Calculated properties

Task: estimate the r2SCAN result for Sc8As3Te4S (R-3m).
Answer: unscreened Drude plasma frequency ħω_p 3.06 eV, minimum unscreened plasma energy over polarizations 2.09 eV, position of the lowest plasmon resonance 17.19 eV, solar energy absorption of an opaque layer 60 %, visible light transmittance of a 10 nm film 48 % and spectral width of the indefinite-permittivity range 0.43 eV

Task: estimate the r2SCAN result for Ga2In2PSb3 (#156).
Answer: volume 29.8 Å^3/atom